Rh4PdPt5 (space group P4/mmm) by r2SCAN => bulk modulus 244 GPa
YAlO3 (yttrium monoaluminate) (space group Pmc2_1) by r2SCAN+rVV10 => electron effective mass 0.86 m_e
KIF6 (space group R-3) by HSE06 => computed smallest direct gap 5.006 eV
ScV2O6 (space group Cm), temperature: 300 by HSE06 => share of the heat-carrying phonons' scattering that is by four-phonon collisions at 300 K by the Boltzmann equation in HSE06 16.3 %, free path beyond which half of the heat is carried at 300 K by the Boltzmann equation in HSE06 5.4 nm
SrCuN (space group Pnma) by r2SCAN => nearest neighbours (Cu–N) 1.84 Å, nearest neighbours (Sr–N) 2.62 Å
TiV2Ni (space group P4mm) by r2SCAN => resistivity times mean free path along worst axis 14.2 ×10⁻¹⁶ Ω m²
BiSbTe (space group Pnma) by HSE06 + spin-orbit coupling => undoped Seebeck coefficient (c, 300 K) 32 μV/K, undoped Seebeck coefficient (c, 600 K) 35 μV/K, undoped Seebeck coefficient (c, 900 K) 20 μV/K
CoNiCl6 (space group P-31m), ε_[0001] = +2%, uniaxial by rev-vdW-DF2 => magnetic moment 0.12 μB/atom